| formula | theory | remark | refractive index at 633 nm |
|---|---|---|---|
| amorphous Ga87Sn13 oxide | r2SCAN with HSE06's shift | a learned potential made the glass | 1.923 |
| a-Sn$_{0.44}$In$_{0.29}$Ga$_{0.27}$O$_{1.72}$ | r2SCAN with HSE06's shift | a learned potential made the glass | 2.062 |
| amorphous In79Ge21 oxide | r2SCAN with HSE06's shift | a learned potential made the glass | 2.061 |
| a-Ga$_2$O$_3$-ZnO-WO$_3$ (36.1 mol% Ga$_2$O$_3$ and 19 mol% WO$_3$, balance ZnO) | r2SCAN with HSE06's shift | a learned potential made the glass | 1.929 |
| a-Zn$_{0.41}$In$_{0.38}$Sn$_{0.21}$O$_{1.4}$ | r2SCAN with HSE06's shift | a learned potential made the glass | 2.119 |
| a-Ga$_2$O$_3$-ZnO (36.1 mol% ZnO, balance Ga$_2$O$_3$) | r2SCAN with HSE06's shift | a learned potential made the glass | 1.902 |
| amorphous In51Ga39Zn10 oxide | r2SCAN with HSE06's shift | a learned potential made the glass | 2.046 |
| a-SnO$_2$-ZnO-Ga$_2$O$_3$-In$_2$O$_3$ (36 mol% ZnO, 15.5 mol% Ga$_2$O$_3$ and 8.7 mol% In$_2$O$_3$, balance SnO$_2$) | r2SCAN with HSE06's shift | a learned potential made the glass | 2.037 |
| a-SnO$_2$-MgO-ZnO (29 mol% MgO and 11 mol% ZnO, balance SnO$_2$) | r2SCAN with HSE06's shift | a learned potential made the glass | 1.983 |
| a-In$_{0.76}$Ga$_{0.18}$Zn$_{0.06}$O$_{1.47}$ | r2SCAN with HSE06's shift | a learned potential made the glass | 2.103 |
| a-B$_{0.37}$C$_{0.08}$N$_{0.25}$H$_{0.3}$ (2.038 g/cm3) | r2SCAN with HSE06's shift | a learned potential made the glass; this method failed a lab check: refractive index | 2.109 |